According to DFT-r2SCAN, Pa2N2Po [I4/mmm] has an EFG tensor eigenvalue Vzz for N of 0.34 ×10²¹ V/m², a nitrogen electric field gradient (EFG) asymmetry parameter of 0.00, an absolute value of the nuclear quadrupole coupling constant of nitrogen of 0.167 MHz, a highest-frequency N NQR line of 0.125 MHz, an EFG tensor eigenvalue Vzz for Po of 0.60 ×10²¹ V/m² and a polonium electric field gradient (EFG) asymmetry parameter of 0.00.
At the r2SCAN+rVV10 level, AgPaCl6 [C2/m] shows an EFG tensor eigenvalue Vzz for Ag of 3.83 ×10²¹ V/m², a silver electric field gradient (EFG) asymmetry parameter of 0.42, an EFG tensor eigenvalue Vzz for Pa of 6.51 ×10²¹ V/m² and a protactinium electric field gradient (EFG) asymmetry parameter of 0.66.